Computed values

compound, space group, theory, 4d orbital population per Y atom (occupied states), 5s orbital population per In atom (occupied states), centroid of the occupied In 5s PDOS (EF = 0) [eV], 5p orbital population per In atom (occupied states), centroid of the occupied In 5p PDOS (EF = 0) [eV], 4p orbital population per Se atom (occupied states)
Y6InSe5, C2/m, r²SCAN+rVV10, 2.1, 1.2, -5.85, 2.6, -1.47, 4.6